YMnGaO5 (Pbam, No. 55) by r2SCAN+U -> electron mass (along b) 0.55 m_e, electron mass (along a) 0.81 m_e, electron mass (along c) 1.0 m_e
Rb2(C6HO4Cl2)2(C6H2O4Cl2)·6H2O (P-1) by r2SCAN+rVV10 -> electron mass (along c) 3.3 m_e
Cs2MnCl2F2 (I4/mmm, No. 139) by r2SCAN+U+rVV10 -> electron mass (in the ab plane) 0.55 m_e, electron mass (along c) 0.39 m_e
C18H10N4O4Zn (P-1, No. 2) by r2SCAN+rVV10 -> electron mass (along a) 1.8 m_e
K3HCl2 (Immm, No. 71) by r2SCAN+rVV10 -> electron mass (along a) 0.88 m_e, electron mass (along b) 1.2 m_e, electron mass (along c) 2.0 m_e
BaCeW2N6 (Amm2, No. 38) by r²SCAN -> electron mass (along a) 0.17 m_e, electron mass (along b) 0.20 m_e, electron mass (along c) 7.5 m_e
Tm2GeAt2 (P-3m1, No. 164) by r2SCAN+rVV10 -> electron mass (in the ab plane) 0.24 m_e, electron mass (along c) 1.7 m_e
CaIn2O4 (Pnma, No. 62) by r²SCAN -> electron mass (along b) 0.27 m_e, electron mass (along a) 0.28 m_e, electron mass (along c) 0.31 m_e
C2H2N10Rb2 (P21/c, No. 14) by r2SCAN+rVV10 -> electron mass (at 15° from the normal to the bc plane) 6.2 m_e, electron mass (along b) 12 m_e, electron mass (at 15° from c) 12 m_e
KTlTeSe4 (Cm) by r2SCAN+rVV10 -> electron mass (at 18° from [101]) 0.14 m_e, electron mass (at 21° from c) 0.65 m_e, electron mass (along b) 0.72 m_e
Ba6TeS5 (C2/m, No. 12) by r2SCAN+rVV10 -> electron mass (at 9° from [10−1]) 0.43 m_e, electron mass (at 9° from [101]) 0.44 m_e, electron mass (along b) 0.45 m_e
Rb2NaAl3F12 (P21/m) by r²SCAN -> electron mass (at 12° from [101]) 0.55 m_e, electron mass (across that direction) 0.54 m_e